{"formula": "monoclinic GeBiSbS4", "sg": "Cm", "xc": "optB88-vdW", "unit-cell volume [Å³]": 689.1, "number of atoms in the cell": 28, "volume per atom [Å³]": 24.61}
{"formula": "tetragonal TaHfC2", "sg": "P4/mmm", "xc": "GGA-PBE", "volume of the unit cell (4 atoms) [Å³]": 46.78}
{"formula": "trigonal RbKSeO3", "sg": "P-3m1", "xc": "r2SCAN meta-GGA", "cell volume (Z = 2) [Å³]": 237.7}
{"formula": "monoclinic ZnSe", "sg": "C2", "xc": "PET-OMat-S+D3(BJ) (machine-learned potential)", "volume of the conventional unit cell [Å³]": 244.5, "number of formula units Z": 6}
{"formula": "tetragonal K2Mg2AsSb", "sg": "P4mm", "xc": "HSE06 hybrid DFT", "conventional cell volume [Å³]": 176.7, "number of formula units Z": 1, "volume per atom [Å³]": 29.45}
{"formula": "orthorhombic CsRbH2Po2", "sg": "Amm2", "xc": "r2SCAN meta-GGA", "unit cell volume (12 atoms) [Å³]": 432.1, "volume per atom [Å³]": 36.01}
{"formula": "Mo2WPt6Cu2Ni", "sg": "Amm2", "xc": "r2SCAN meta-GGA", "unit cell volume (Z = 2) [Å³]": 341.6}
{"formula": "α-quartz SiO2", "sg": "P3221", "xc": "DFT-LDA", "unit cell volume [Å³]": 102.7, "number of atoms in the cell": 9}
{"formula": "monoclinic ordered SnS0.5Se1.5", "sg": "Cm", "xc": "rVV10", "unit cell volume (12 atoms) [Å³]": 383.7}
{"formula": "rhombohedral Mg3P2O8", "sg": "R-3m", "xc": "GGA-PBEsol", "volume of the conventional unit cell (hexagonal axes, 39 atoms) [Å³]": 377.3}
{"formula": "monoclinic HfCl4", "sg": "P2/c", "xc": "PET-MAD-S 1.6+D3(BJ) (machine-learned potential)", "conventional cell volume (10 atoms) [Å³]": 272.2}
{"formula": "trigonal LaLuO3", "sg": "P3m1", "xc": "AM05", "volume of the unit cell (5 atoms) [Å³]": 70.73}
{"formula": "monoclinic MgCd3Zn2Te2S4", "sg": "Cm", "xc": "HSE06 hybrid DFT", "unit cell volume [Å³]": 624.6, "number of formula units Z": 2}
{"formula": "monoclinic Ta20Ir3Ga7", "sg": "Pm", "xc": "r2SCAN meta-GGA", "unit cell volume (Z = 1) [Å³]": 499.5, "volume per atom [Å³]": 16.65}
{"formula": "NaCl-type YAs", "xc": "GGA-PBEsol", "volume of the unit cell [Å³]": 190.2, "number of atoms in the cell": 8, "volume per atom [Å³]": 23.77}
{"formula": "wurtzite-derived Mg2SbN3", "xc": "rev-vdW-DF2", "unit cell volume (Z = 4) [Å³]": 329.3}